compound  space group  system  functional  remark  result
β-silicon nitride  -  H diffusing interstitially, q = +1  HSE06  this method missed its lab check  activation energy for migration along [0 0 1] 1.24 eV
zinc-blende boron nitride  -  Ru diffusing interstitially, q = +2  r2SCAN  this method missed its lab check  3D migration barrier 3.70 eV
Y3Al5O12  Ia-3d  Co migration by the interstitial mechanism, garnet, charge 0, unpaired electrons: 1  r2SCAN  -  3D migration barrier 0.33 eV
zinc-blende gallium antimonide  -  Au diffusing interstitially, q = +1  RPA+ on HSE06's orbitals  The program warned of gap_may_close  3D migration barrier 0.32 eV
zinc-blende boron arsenide  -  B-vacancy-assisted migration of B-site Si, q = -2  HSE06  -  3D migration barrier 3.80 eV; highest transition-state energy among solute hops 1.77 eV
fluorite-type calcium fluoride  -  S diffusing interstitially, q = -2  r2SCAN  r2SCAN's barrier changed by -0.87 eV from the smaller supercell to the larger, so it may not be converged in the cell's size; In r2SCAN a form with the displaced host atom further from the guest, or the host further rearranged, lies up to 0.8 eV below the lowest compact form; The lowest form's or the saddle's largest moves, in the smaller cell and then in HSE06, add up to over 0.8 Å, so HSE06's value is less sure  migration energy for two-dimensional diffusion in the (1 1 1) plane 0.04 eV; activation barrier for 3D migration (upper bound) 0.10 eV
rhombohedral LAO  -  Ge diffusing interstitially, q = 0  r2SCAN  r2SCAN's barrier changed by -0.39 eV from the smaller supercell to the larger, so it may not be converged in the cell's size  3D migration barrier 1.69 eV
ordered zinc-blende In0.5Ga0.5As  -  N diffusing interstitially, q = 0, unpaired electrons: 1  CCSD(T) embedded in RPA+  In r2SCAN, at the highest saddle, a mostly filled level lies 0.45 eV above the host's conduction edge, so with that method's gap the defect may not hold this charge there; The program warned of gap_may_close and lost_moment; The region's orbitals weren't clearly set apart from the rest in both structures, so the two regions may not be alike; The program warned of embedding_orbital_count_uncertain, gap_may_close and lost_moment  barrier height for (0 0 1) in-plane migration 0.69 eV
wurtzite beryllia  -  Sb diffusing interstitially, q = +3  HSE06  In r2SCAN a form with the displaced host atom further from the guest, or the host further rearranged, lies up to 0.1 eV below the lowest compact form  3D migration barrier 2.12 eV
polar orthorhombic hafnia  -  O-vacancy-assisted migration of O-site N, q = +1  HSE06  this method missed its lab check  activation energy for migration along [0 0 1] 1.30 eV
ordered crystalline IGZO  -  Si diffusing interstitially, q = +4  r2SCAN  In r2SCAN a form with the displaced host atom further from the guest, or the host further rearranged, lies up to 0.4 eV below the lowest compact form; this method missed its lab check  activation energy for migration along [0 1 0] 1.97 eV
3C-silicon carbide  -  Cl diffusing interstitially, q = -1  RPA+ on HSE06's orbitals  At the lowest form or the saddle a carrier is only weakly bound, and spreads over much of the supercell; The program warned of gap_may_close; this method missed its lab check  3D migration barrier 1.50 eV
In8SbAs7  F-43m  In migration by the interstitial mechanism, path: the easiest  r²SCAN+rVV10 on a learned potential's paths  -  activation energy for migration 0.51 eV
ZnO  -  Be migration by the interstitial mechanism, wurtzite, charge +2  RPA+ on HSE06's orbitals  this method missed its lab check  barrier height for (0 0 1) in-plane migration 0.73 eV
wurtzite aluminum nitride  -  Mn diffusing interstitially, q = +2, unpaired electrons: 5  CCSD(T) embedded in RPA+  r2SCAN's value in the smaller cell, where this and the later corrections are taken, differs from the larger cell's by 0.20 eV; The program warned of embedding_open_shell_cut; this method missed its lab check  barrier height for (0 0 1) in-plane migration 1.37 eV
cubic ordered CdTe0.25Se0.75  P-43m, No. 215  Se diffusing interstitially, path: the easiest  HSE06 on a learned potential's paths  -  activation energy for migration 0.50 eV
zinc-blende gallium(III) arsenide  -  K diffusing interstitially, q = +1  HSE06  -  3D migration barrier 1.33 eV
zinc-blende gallium(III) phosphide  -  Co diffusing interstitially, q = +1, unpaired electrons: 2  r2SCAN  -  3D migration barrier 0.59 eV
rhombohedral molybdenum disulphide  -  S diffusing interstitially, path: the easiest  r²SCAN+rVV10 on a learned potential's paths  -  activation energy for migration 0.13 eV
In2O3  -  Ca migration by the interstitial mechanism, bixbyite, charge +2  HSE06  this method missed its lab check  3D migration barrier 1.34 eV
zinc-blende aluminum arsenide  -  P diffusing interstitially, q = -1  CCSD(T) embedded in RPA+  -  3D migration barrier 1.02 eV
SnO2  -  Cu migration by the interstitial mechanism, rutile, charge +2, unpaired electrons: 1  RPA+ on HSE06's orbitals  this method missed its lab check  activation energy for migration along [0 0 1] 0.28 eV
rhombohedral lithium tantalate  -  Be diffusing interstitially, q = +2  HSE06  -  migration energy for two-dimensional diffusion in the (0 0 1) plane 0.51 eV
orthorhombic gadolinium aluminate  -  Gd vacancy hopping, ion charge: 3, path: the easiest  HSE06 on a learned potential's paths  -  activation energy for migration 4.30 eV